Simulation summary

crystal; symmetry; theory; result
Na3Y2USe6; C2/m; r2SCAN+rVV10; "effective mass of electrons along the crystallographic a axis 0.38 m_e; effective electron mass in the b direction 0.39 m_e; conduction-band effective mass normal to the (001) plane 0.64 m_e"
FeIBr; P-1, triclinic; r2SCAN+U+rVV10; "effective mass of electrons at an angle of 10° to the crystallographic a axis 18 m_e; electron effective mass at 7° from the b axis 27 m_e; me* at 12° from the ab-plane normal 47 m_e"
Rb6GeCl8; R-3, rhombohedral; r2SCAN+rVV10; "electron eff. mass (ab plane) 3.2 m_e; me* along c 3.5 m_e"
MgCrF6; P312, trigonal; r2SCAN+U; electron eff. mass (ab plane) 14 m_e
Na8CmO6; P-1, triclinic; r²SCAN; "electron effective mass along a direction 12° from [001] 3.5 m_e; conduction-band effective mass at 30° from [101] 5.3 m_e; electron effective mass at 11° from the normal to the ac plane 8.5 m_e"
AgAuGa2Te4; I-4; r2SCAN+rVV10; "electron eff. mass (ab plane) 0.053 m_e; me* along c 0.040 m_e"
KBePaS4; P2_1/m, monoclinic; r²SCAN; "effective mass of electrons along the crystallographic a axis 4.5 m_e; effective electron mass in the b direction 11 m_e"
ThNAt; P4/nmm, tetragonal; r2SCAN+rVV10; "electron eff. mass (ab plane) 0.59 m_e; me* along c 14 m_e"
Cs2ThF6; Immm, orthorhombic; r²SCAN; "effective mass of electrons along the crystallographic a axis 1.6 m_e; me* along c 3.1 m_e; effective electron mass in the b direction 3.8 m_e"
C13H9CoNO5; Imma, orthorhombic; r2SCAN+rVV10; effective mass of electrons along the crystallographic a axis 19 m_e
KZn4(BO3)3; P2/c, monoclinic; r²SCAN; "conduction-band effective mass at 5° from [101] 0.54 m_e; conduction-band effective mass normal to that direction 0.47 m_e"
LaCuO3; Pbcm, orthorhombic; r²SCAN; "me* along c 1.4 m_e; effective mass of electrons along the crystallographic a axis 4.4 m_e; effective electron mass in the b direction 9.4 m_e"
Rb4K3AgF8; R-3m, rhombohedral; r²SCAN; "electron eff. mass (ab plane) 0.67 m_e; me* along c 0.64 m_e"
Tm2O2Se; P-3m1, trigonal; r²SCAN; "electron eff. mass (ab plane) 0.57 m_e; me* along c 0.71 m_e"
NaZn(SO4)F; C2/c, monoclinic; r²SCAN; "conduction-band effective mass normal to the (001) plane 0.50 m_e; effective electron mass in the b direction 0.51 m_e; effective mass of electrons along the crystallographic a axis 0.55 m_e"
RbLaSeS; R3m, rhombohedral; r2SCAN+rVV10; "electron eff. mass (ab plane) 0.66 m_e; me* along c 0.69 m_e"
C12H9Cl2N5OZn2; C2/c, monoclinic; r2SCAN+rVV10; "effective electron mass in the b direction 6.5 m_e; effective mass of electrons at an angle of 4° to the crystallographic a axis 12 m_e"
Na3Mn3GeO8; C2/m; r2SCAN+U; "effective electron mass in the b direction 0.91 m_e; electron effective mass along a direction 8° from [001] 2.7 m_e; electron effective mass at 8° from the normal to the bc plane 12 m_e"
MgCdGe2P4; I-4, tetragonal; r²SCAN; "electron eff. mass (ab plane) 0.40 m_e; me* along c 0.36 m_e"
BaZnMnSe3; Cmcm, orthorhombic; r2SCAN+rVV10; "effective mass of electrons along the crystallographic a axis 0.29 m_e; effective electron mass in the b direction 0.91 m_e; me* along c 1.3 m_e"
CH2HgN5; P2_1/c, monoclinic; r2SCAN+rVV10; "effective electron mass in the b direction 0.61 m_e; electron effective mass at 16° from the normal to the bc plane 0.73 m_e; electron effective mass along a direction 16° from [001] 2.2 m_e"
K3In3OsO8; R-3m; r²SCAN; "electron eff. mass (ab plane) 3.1 m_e; me* along c 44 m_e"
HfH2S; R3m, rhombohedral; r²SCAN; "electron eff. mass (ab plane) 0.32 m_e; me* along c 2.2 m_e"
VO(PO4); P4/n, tetragonal; r2SCAN+rVV10; "electron eff. mass (ab plane) 2.4 m_e; me* along c 6.5 m_e"
Sr3SeO6; R-3, rhombohedral; r²SCAN; "electron eff. mass (ab plane) 0.64 m_e; me* along c 0.63 m_e"
Sr2YInS5; Cmc2_1, orthorhombic; r²SCAN; "effective mass of electrons along the crystallographic a axis 0.25 m_e; me* along c 0.41 m_e; effective electron mass in the b direction 1.1 m_e"
C8H16BaN4O9S2; P-1, triclinic; r2SCAN+rVV10; "conduction-band effective mass at 16° from [01−1] 23 m_e; conduction-band effective mass at 7° from [111] 35 m_e"
BaFe(AsO4)2; C2; r2SCAN+U; "electron effective mass along [101] 3.4 m_e; effective electron mass in the b direction 22 m_e"
Ca3Ti2O7; Cmcm, orthorhombic; r²SCAN; "me* along c 0.49 m_e; effective electron mass in the b direction 0.57 m_e"
solid ethanol (C2H6O); Pc, monoclinic; r2SCAN+rVV10; "effective electron mass in the b direction 1.8 m_e; conduction-band effective mass at 18° from [101] 2.1 m_e; conduction-band effective mass at 7° from [10−1] 12 m_e"
Na2TlNbS4; Fmm2, orthorhombic; r2SCAN+rVV10; "me* along c 1.1 m_e; effective electron mass in the b direction 1.2 m_e; effective mass of electrons along the crystallographic a axis 2.7 m_e"
NaMnSi2O6; C2/c; r2SCAN+U; "effective mass of electrons at an angle of 3° to the crystallographic a axis 1.1 m_e; effective electron mass in the b direction 1.6 m_e; me* at 3° from the ab-plane normal 12 m_e"